Computed values

formula; space group; functional; theoretical band gap [eV]
Cs₂Sb₂SeTe₃; P1; MS0; 1.5